First-principles data

ZrGeMoO$_6$ (space group P4$_2$nm) was studied in r2SCAN+U, where its V$_{zz}$ at the Zr nucleus equals 6.84 ×10²¹ V/m², its asymmetry parameter of the electric field gradient at Zr equals 0.20, its magnitude of the Zr quadrupole coupling constant equals 29.1 MHz, its highest NQR transition frequency for Zr equals 8.67 MHz, its V$_{zz}$ at the Ge nucleus equals 1.75 ×10²¹ V/m² and its asymmetry parameter of the electric field gradient at Ge equals 0.23.
Al$_3$Hf$_2$Ge$_2$ (space group C2/m) was studied in DFT (r2SCAN), where its V$_{zz}$ at the Hf nucleus equals -12.7 ×10²¹ V/m², its asymmetry parameter of the electric field gradient at Hf equals 0.09, its magnitude of the Hf quadrupole coupling constant equals 1036 MHz, its highest NQR transition frequency for Hf equals 222 MHz, its V$_{zz}$ at the Ge nucleus equals 5.31 ×10²¹ V/m² and its asymmetry parameter of the electric field gradient at Ge equals 0.10.
MoTi$_2$C$_3$ (space group Pnma) was studied in DFT (r2SCAN), where its V$_{zz}$ at the Mo nucleus equals -3.84 ×10²¹ V/m², its asymmetry parameter of the electric field gradient at Mo equals 0.51, its magnitude of the Mo quadrupole coupling constant equals 2.04 MHz and its highest NQR transition frequency for Mo equals 0.585 MHz.
HfCuCsTe$_2$S (space group Cmcm) was studied in r2SCAN+rVV10, where its V$_{zz}$ at the Cs nucleus equals 9.45 ×10²¹ V/m², its asymmetry parameter of the electric field gradient at Cs equals 0.07, its magnitude of the Cs quadrupole coupling constant equals 0.784 MHz, its highest NQR transition frequency for Cs equals 0.168 MHz, its V$_{zz}$ at the Cu nucleus equals 3.12 ×10²¹ V/m² and its asymmetry parameter of the electric field gradient at Cu equals 0.70.